DFT results

| compound | space group | method | result |
|---|---|---|---|
| GdH$_{2}$Cl | #166 | hybrid DFT (HSE06) | theoretical E$_{g}$^dir 2.87 eV |
| IrTe$_{8}$I$_{5}$ | #2 | hybrid DFT (HSE06) | theoretical E$_{g}$^dir 1.39 eV; theoretical band gap in the presence of spin-orbit coupling 1.14 eV; theoretical minimum direct band gap with spin-orbit coupling 1.20 eV |
| Ra$_{2}$GdTaO$_{6}$ | #225 | hybrid DFT (HSE06) | theoretical E$_{g}$^dir 4.95 eV; theoretical band gap in the presence of spin-orbit coupling 4.82 eV |
| Sb2Te2S | R-3m | hybrid DFT (HSE06) | theoretical E$_{g}$^dir 0.30 eV; theoretical band gap in the presence of spin-orbit coupling 0.06 eV |
| LiScPu2O8 | Cmmm, orthorhombic | hybrid DFT (HSE06) | theoretical E$_{g}$^dir 2.37 eV |
| K5IBr4 | I4/mmm | hybrid DFT (HSE06) | theoretical E$_{g}$^dir 5.13 eV; theoretical band gap in the presence of spin-orbit coupling 4.79 eV; theoretical minimum direct band gap with spin-orbit coupling 4.79 eV |
| PaI$_{4}$F | #87 | r²SCAN+rVV10 | theoretical E$_{g}$^dir 1.41 eV; theoretical band gap in the presence of spin-orbit coupling 1.10 eV |
| SrWF$_{6}$ | #2 | GW (G₀W₀@r²SCAN) | theoretical E$_{g}$^dir 4.34 eV; spectral weight of the quasiparticle peak at the VBM 0.81; QP weight at the CBM 0.81 |